Calculated properties

At the DFT-r2SCAN level, Ta4BAs [P4/mcc] shows a states at the Fermi level per eV per atom of its element (Ta 5d) of 0.43, a states at the Fermi level per eV per atom of its element (B 2p) of 0.074, a states at the Fermi level per eV per atom of its element (As 4s) of 0.015 and a states at the Fermi level per eV per atom of its element (As 4p) of 0.094.
At the MACE-MPA-0 (machine-learned potential) level, V2WSi6 [C222] (-2% uniaxial strain along [001]) shows an energy relative to the unstrained cell of 7.089 meV/atom and a uniaxial stress, positive in tension of -8.962 GPa.
At the DFT-r2SCAN level, CuPdYGe$_{2}$ [I-4m2] shows a bulk modulus of 118 GPa.
At the DFT-HSE06 level, Ag$_{2}$NaK$_{3}$P$_{2}$ [Pm] shows a calculated band gap of 1.63 eV.